Simulation summary

[r²SCAN+rVV10] amorphous Zn69In20Ga6Si5 oxide (remark: a learned potential made the glass): harmonic heat capacity (100 K) = 0.219 J/(g K), harmonic heat capacity (150 K) = 0.309 J/(g K), harmonic heat capacity (200 K) = 0.377 J/(g K), harmonic heat capacity (250 K) = 0.426 J/(g K), harmonic heat capacity (300 K) = 0.462 J/(g K), harmonic heat capacity (400 K) = 0.507 J/(g K)